Simulation summary

Task: estimate the DFT-r2SCAN result for Bi2SrK (#12).
Answer: shear modulus 6 GPa and Young's modulus 16 GPa